Within PBEsol, AgAuBi2O4 (C2/m) is found to have a volume of the conventional unit cell (16 atoms) of 283.9 Å³.

Within HSE06, InAlBi₂ (No. 122) is found to have a volume of the conventional unit cell (16 atoms) of 560.2 Å³.

Within vdW-DF-C09, AgGaTe₂ (silver gallium telluride) (No. 122) is found to have a volume of the conventional unit cell (Z = 4) of 495.5 Å³.

CoNiCuIn (No. 47) was studied in PBEsol, where its volume of the conventional unit cell equals 51.09 Å³ and its number of formula units Z equals 1.

Within r²SCAN, BaSrIn₂N₂ (No. 74) is found to have a volume of the conventional unit cell (24 atoms) of 538.5 Å³.

B2 YZn (No. 221) was studied in PBEsol, where its volume of the conventional unit cell (Z = 1) equals 43.61 Å³.

Within r²SCAN, CdIn₄P₄S (No. 160) is found to have a volume of the conventional unit cell (hexagonal axes) of 770.7 Å³ and a number of formula units Z of 3.

CoCu₃Sn₆ (No. 156) was studied in PBEsol, where its volume of the conventional unit cell equals 196.2 Å³ and its number of formula units Z equals 1.

rock-salt magnesium sulfide (No. 225) was studied in PBEsol, where its volume of the conventional unit cell equals 141.3 Å³ and its number of atoms in the cell equals 8.

Within r²SCAN, KBiMo₂O₈ (No. 164) is found to have a volume of the conventional unit cell of 233.2 Å³, a number of formula units Z of 1 and a volume per atom of 19.43 Å³.

Within LDA, SrLi (P4/mmm) is found to have a volume of the conventional unit cell (Z = 1) of 69.16 Å³ and a volume per atom of 34.58 Å³.

Within r²SCAN+D3(BJ)-ATM, Mg₄Zn₃O₇ (No. 12) is found to have a volume of the conventional unit cell of 263.3 Å³ and a number of formula units Z of 2.

Ta₂NiH (No. 12) was studied in r²SCAN, where its volume of the conventional unit cell equals 193.3 Å³ and its number of formula units Z equals 4.

Au₂In (No. 62) was studied in PBEsol, where its volume of the conventional unit cell equals 225.5 Å³ and its number of atoms in the cell equals 12.

Within PBEsol, Fr₂Cd₂BrCl₅ (No. 38) is found to have a volume of the conventional unit cell (20 atoms) of 622.3 Å³ and a volume per atom of 31.12 Å³.

Within r²SCAN, Li₂MnH₄ (No. 139) is found to have a volume of the conventional unit cell of 127.8 Å³, a number of formula units Z of 2 and a volume per atom of 9.130 Å³.